compound & space group & case & functional & remark & result \\
\hline
ScPSe3S & P-1 & S vacancy, in the growth that favours it most & r2SCAN+rVV10 with HSE06 band edges & further charges may be stable & formation energy with Fermi level at valence band top (charge +2) 0.49 eV; formation energy with Fermi level at valence band top (charge 0) 1.08 eV \\
SbAsTeSe$_{2}$ & R3m, no. 160 & V$_{\mathrm{Sb}}$ defect, in the growth regime where the defect forms most readily & r2SCAN+rVV10 with HSE06 band edges & - & formation energy with Fermi level at valence band top (charge +1) 1.18 eV; formation energy with Fermi level at valence band top (charge 0) 0.55 eV; formation energy with Fermi level at valence band top (charge -1) 0.55 eV; formation energy with Fermi level at valence band top (charge -2) 0.55 eV; formation energy with Fermi level at valence band top (charge -3) 0.56 eV \\
cubic Bi3Al5O12 & Ia-3d, #230 & Al-on-Bi antisite, growth conditions giving the lowest defect formation energy & r2SCAN with HSE06 band edges & further charges may be stable & formation energy with Fermi level at valence band top (charge 0) 2.07 eV; formation energy with Fermi level at valence band top (charge -1) 5.89 eV; formation energy with Fermi level at valence band top (charge -2) 9.11 eV \\
MgZn7Se8 & F-43m & Ce on Zn's site, site 4b at 0.5 0.5 0.5, in the growth that favours it most & r2SCAN with HSE06 band edges & further charges may be stable & formation energy with Fermi level at valence band top (charge +2) 0.22 eV; formation energy with Fermi level at valence band top (charge +1) 0.12 eV \\
BaCu$_{2}$GeS$_{4}$ & P3$_{1}$21, no. 152 & V$_{\mathrm{Ba}}$ defect, in the growth regime where the defect forms most readily & r2SCAN with HSE06 band edges & further charges may be stable & formation energy with Fermi level at valence band top (charge -2) 3.45 eV \\
orthorhombic LaGaO$_{3}$ & Pnma, no. 62 & V$_{\mathrm{La}}$ defect, in the growth regime where the defect forms most readily & r2SCAN with HSE06 band edges & - & formation energy with Fermi level at valence band top (charge +3) 3.55 eV; formation energy with Fermi level at valence band top (charge +1) 4.11 eV; formation energy with Fermi level at valence band top (charge 0) 5.67 eV; formation energy with Fermi level at valence band top (charge -1) 6.92 eV; formation energy with Fermi level at valence band top (charge -2) 7.52 eV; formation energy with Fermi level at valence band top (charge -3) 8.90 eV \\
K$_{2}$Ge(IO$_{3}$)$_{6}$ & R$\bar{3}$, no. 148 & Cl$_{\mathrm{O}}$ defect, Wyckoff position 18f (0.05, 0.57, 0.36), chemical potentials set by the host's decomposition products & r2SCAN with HSE06 band edges & further charges may be stable & formation energy with Fermi level at valence band top (charge +1) 0.29 eV; formation energy with Fermi level at valence band top (charge 0) 3.20 eV; formation energy with Fermi level at valence band top (charge -1) 6.05 eV \\
paracostibite CoSbS & - & V$_{\mathrm{Co}}$ defect, in the growth regime where the defect forms most readily & r2SCAN with HSE06 band edges & further charges may be stable & formation energy with Fermi level at valence band top (charge 0) 1.91 eV; formation energy with Fermi level at valence band top (charge -1) 2.09 eV \\
SrCuSb & P6$_{3}$/mmc, no. 194 & Cu$_{\mathrm{Sr}}$ defect, in the growth regime where the defect forms most readily & r2SCAN+rVV10 with HSE06 band edges & - & formation energy with Fermi level at valence band top (charge 0) 1.25 eV; formation energy with Fermi level at valence band top (charge -1) 1.26 eV \\
Ag$_{2}$MgSnS$_{4}$ & P$\bar{4}$2m, no. 111 & V$_{\mathrm{S}}$ defect, in the growth regime where the defect forms most readily & r2SCAN with HSE06 band edges & - & formation energy with Fermi level at valence band top (charge +2) 0.80 eV; formation energy with Fermi level at valence band top (charge 0) 1.68 eV \\
YCuSe$_{2}$ & P2/m, no. 10 & Se$_{\mathrm{i}}$ defect, in the growth regime where the defect forms most readily & r2SCAN with HSE06 band edges & further charges may be stable & formation energy with Fermi level at valence band top (charge 0) 2.49 eV; formation energy with Fermi level at valence band top (charge -2) 5.86 eV \\
MgIn$_{2}$SnAs$_{4}$ & I$\bar{4}$2m, no. 121 & V$_{\mathrm{Mg}}$ defect, in the growth regime where the defect forms most readily & r2SCAN+rVV10 with HSE06 band edges & further charges may be stable & formation energy with Fermi level at valence band top (charge +2) 1.70 eV; formation energy with Fermi level at valence band top (charge +1) 2.16 eV; formation energy with Fermi level at valence band top (charge 0) 2.62 eV; formation energy with Fermi level at valence band top (charge -2) 2.96 eV \\